DFT results

[r2SCAN+rVV10] AgBi3Se5 (C2/m): average net Bader charge per Ag atom = 0.39 e, average net Bader charge per Bi atom = 1.12 e, average net Bader charge per Se atom = -0.75 e
[r2SCAN meta-GGA] Ta2Pt9Cu (P4/mmm): average net Bader charge per Ta atom = 1.87 e, average net Bader charge per Pt atom = -0.46 e, average net Bader charge per Cu atom = 0.41 e